Simulation summary

| Compound | Space group | Method | Unit cell volume [Å³] | Number of formula units Z |
|---|---|---|---|---|
| orthorhombic Ru₆Si₅Zn | Immm, No. 71 | DFT (r2SCAN) | 298.6 | 2 |